* K2SmP2S7 [C2]: r²SCAN and r²SCAN+rVV10 highest linear electro-optical (Pockels) coefficient 1.40 pm/V, maximum electro-optic figure of merit n³r 12.5 pm/V, maximum n³r/ε with ε along the applied field 1.30 pm/V
* cubic Na<sub>3</sub>SbSe<sub>4</sub>: r²SCAN and r²SCAN+rVV10 highest linear electro-optical (Pockels) coefficient 6.10 pm/V, maximum electro-optic figure of merit n³r 77.7 pm/V, maximum n³r/ε with ε along the applied field 5.99 pm/V, refractive index n 2.334
* Sn<sub>3</sub>GeO<sub>5</sub> [P2<sub>1</sub>, monoclinic]: r2SCAN meta-GGA highest linear electro-optical (Pockels) coefficient 6.96 pm/V, maximum electro-optic figure of merit n³r 91.3 pm/V, maximum n³r/ε with ε along the applied field 2.45 pm/V
* LT-ZrMo<sub>2</sub>O<sub>8</sub>: r2SCAN meta-GGA highest linear electro-optical (Pockels) coefficient 3.26 pm/V, maximum electro-optic figure of merit n³r 20.0 pm/V, maximum n³r/ε with ε along the applied field 1.68 pm/V
* Ba<sub>4</sub>Ta<sub>2</sub>WO<sub>12</sub> [R3m, rhombohedral]: r2SCAN meta-GGA highest linear electro-optical (Pockels) coefficient 5.68 pm/V, maximum electro-optic figure of merit n³r 53.0 pm/V, maximum n³r/ε with ε along the applied field 0.98 pm/V
* wurtz-stannite Li<sub>2</sub>CdGeO<sub>4</sub>: r2SCAN meta-GGA highest linear electro-optical (Pockels) coefficient 1.59 pm/V, maximum electro-optic figure of merit n³r 9.68 pm/V, maximum n³r/ε with ε along the applied field 1.25 pm/V
* Sn<sub>4</sub>Se<sub>3</sub>S [Pm, monoclinic]: r²SCAN and r²SCAN+rVV10 highest linear electro-optical (Pockels) coefficient 4.00 pm/V, maximum electro-optic figure of merit n³r 215 pm/V, maximum n³r/ε with ε along the applied field 7.42 pm/V
* I-Cu<sub>2</sub>WS<sub>4</sub>: r²SCAN and r²SCAN+rVV10 highest linear electro-optical (Pockels) coefficient 3.06 pm/V, maximum electro-optic figure of merit n³r 45.8 pm/V, maximum n³r/ε with ε along the applied field 7.27 pm/V
* La<sub>3</sub>Y<sub>13</sub>O<sub>24</sub> [C2, monoclinic]: r2SCAN meta-GGA highest linear electro-optical (Pockels) coefficient 0.51 pm/V, maximum electro-optic figure of merit n³r 3.84 pm/V, maximum n³r/ε with ε along the applied field 0.28 pm/V
* Se3S2 [Cc]: r²SCAN and r²SCAN+rVV10 highest linear electro-optical (Pockels) coefficient 5.68 pm/V, maximum electro-optic figure of merit n³r 80.8 pm/V, maximum n³r/ε with ε along the applied field 12.6 pm/V
* MgBeSi<sub>2</sub>As<sub>4</sub> [I-4, tetragonal]: r2SCAN meta-GGA highest linear electro-optical (Pockels) coefficient 1.89 pm/V, maximum electro-optic figure of merit n³r 54.2 pm/V, maximum n³r/ε with ε along the applied field 4.89 pm/V
* LaYCu<sub>2</sub>O<sub>2</sub>Te<sub>2</sub> [P4mm, tetragonal]: r2SCAN meta-GGA highest linear electro-optical (Pockels) coefficient 1.48 pm/V, maximum electro-optic figure of merit n³r 36.4 pm/V, maximum n³r/ε with ε along the applied field 2.13 pm/V
* Sr2Ga2SiO7 [P21]: r2SCAN meta-GGA highest linear electro-optical (Pockels) coefficient 0.61 pm/V, maximum electro-optic figure of merit n³r 3.17 pm/V, maximum n³r/ε with ε along the applied field 0.34 pm/V
* Li<sub>3</sub>NbO<sub>4</sub> [I-43m, cubic]: r2SCAN meta-GGA highest linear electro-optical (Pockels) coefficient 1.24 pm/V, maximum electro-optic figure of merit n³r 8.83 pm/V, maximum n³r/ε with ε along the applied field 0.51 pm/V, refractive index n 1.922
* Ba3Ta6Si4O26 [P-62m]: r2SCAN meta-GGA highest linear electro-optical (Pockels) coefficient 0.61 pm/V, maximum electro-optic figure of merit n³r 4.25 pm/V, maximum n³r/ε with ε along the applied field 0.21 pm/V
* CuAsO<sub>2</sub> [C2, monoclinic]: r2SCAN meta-GGA highest linear electro-optical (Pockels) coefficient 1.97 pm/V, maximum electro-optic figure of merit n³r 22.3 pm/V, maximum n³r/ε with ε along the applied field 2.55 pm/V
* Zn4TeSe3 [R3m]: r²SCAN and r²SCAN+rVV10 highest linear electro-optical (Pockels) coefficient 3.06 pm/V, maximum electro-optic figure of merit n³r 54.5 pm/V, maximum n³r/ε with ε along the applied field 5.65 pm/V
* Cd<sub>2</sub>ZnSe<sub>2</sub>S [Cmc2<sub>1</sub>, orthorhombic]: r²SCAN and r²SCAN+rVV10 highest linear electro-optical (Pockels) coefficient 2.83 pm/V, maximum electro-optic figure of merit n³r 42.3 pm/V, maximum n³r/ε with ε along the applied field 4.34 pm/V
* TlBe2(BO3)F2 [R32]: r2SCAN meta-GGA highest linear electro-optical (Pockels) coefficient 0.57 pm/V, maximum electro-optic figure of merit n³r 2.56 pm/V, maximum n³r/ε with ε along the applied field 0.22 pm/V
* GeO2 [C2]: r2SCAN meta-GGA highest linear electro-optical (Pockels) coefficient 1.53 pm/V, maximum electro-optic figure of merit n³r 6.44 pm/V, maximum n³r/ε with ε along the applied field 1.29 pm/V
* ZnIn2Se3S [P1]: r²SCAN and r²SCAN+rVV10 highest linear electro-optical (Pockels) coefficient 4.64 pm/V, maximum electro-optic figure of merit n³r 79.1 pm/V, maximum n³r/ε with ε along the applied field 7.91 pm/V
* La<sub>2</sub>Bi<sub>4</sub>O<sub>9</sub> [C2, monoclinic]: r2SCAN meta-GGA highest linear electro-optical (Pockels) coefficient 8.14 pm/V, maximum electro-optic figure of merit n³r 107 pm/V, maximum n³r/ε with ε along the applied field 3.46 pm/V
* ScInTe<sub>3</sub> [Cmc2<sub>1</sub>, orthorhombic]: r²SCAN and r²SCAN+rVV10 highest linear electro-optical (Pockels) coefficient 3.79 pm/V, maximum electro-optic figure of merit n³r 140 pm/V, maximum n³r/ε with ε along the applied field 7.97 pm/V
* AgBi<sub>5</sub>S<sub>8</sub> [F-43m, cubic]: r²SCAN and r²SCAN+rVV10 highest linear electro-optical (Pockels) coefficient 2.93 pm/V, maximum electro-optic figure of merit n³r 85.5 pm/V, maximum n³r/ε with ε along the applied field 3.37 pm/V, refractive index n 3.079
* alpha-Hg<sub>3</sub>S<sub>2</sub>Cl<sub>2</sub>: r²SCAN and r²SCAN+rVV10 highest linear electro-optical (Pockels) coefficient 2.91 pm/V, maximum electro-optic figure of merit n³r 31.8 pm/V, maximum n³r/ε with ε along the applied field 2.52 pm/V, refractive index n 2.221
* Cd₄TeSeS₂ [I4̄2m]: r²SCAN and r²SCAN+rVV10 highest linear electro-optical (Pockels) coefficient 4.00 pm/V, maximum electro-optic figure of merit n³r 63.9 pm/V, maximum n³r/ε with ε along the applied field 6.51 pm/V
* BiPdSbO<sub>6</sub> [P312, trigonal]: r2SCAN meta-GGA highest linear electro-optical (Pockels) coefficient 4.95 pm/V, maximum electro-optic figure of merit n³r 90.4 pm/V, maximum n³r/ε with ε along the applied field 4.59 pm/V